SrAl4 (I4/mmm, No. 139)
functional: r²SCAN
intermediate-to-maximum principal plasma frequency ratio: 1
flat-surface absorptance averaged over the solar spectrum: 40 %
luminous transmittance in daylight (10 nm film): 13 %
LSPR quality factor −ε′/ε″ (λ = 350 nm): 1.10
R(350 nm): 72 %
reflectivity difference ΔR between polarisations at λ = 350 nm: 6 points

TaNb2Au (Cmmm, No. 65)
functional: r²SCAN
intermediate-to-maximum principal plasma frequency ratio: 0.95
flat-surface absorptance averaged over the solar spectrum: 34 %
luminous transmittance in daylight (10 nm film): 21 %
LSPR quality factor −ε′/ε″ (λ = 633 nm): 0.43
R(633 nm): 65 %
reflectivity difference ΔR between polarisations at λ = 633 nm: 4 points

HfGe2 (Cmcm)
functional: r²SCAN
intermediate-to-maximum principal plasma frequency ratio: 0.98
flat-surface absorptance averaged over the solar spectrum: 42 %
luminous transmittance in daylight (200 nm film): 0.00 %
LSPR quality factor −ε′/ε″ (λ = 555 nm): 0.00
R(555 nm): 57 %
reflectivity difference ΔR between polarisations at λ = 555 nm: 5 points

CoRu6Si (P4/mmm)
functional: r²SCAN
intermediate-to-maximum principal plasma frequency ratio: 0.90
flat-surface absorptance averaged over the solar spectrum: 27 %
luminous transmittance in daylight (10 nm film): 9 %
LSPR quality factor −ε′/ε″ (λ = 633 nm): 0.23
R(633 nm): 70 %
reflectivity difference ΔR between polarisations at λ = 633 nm: 3 points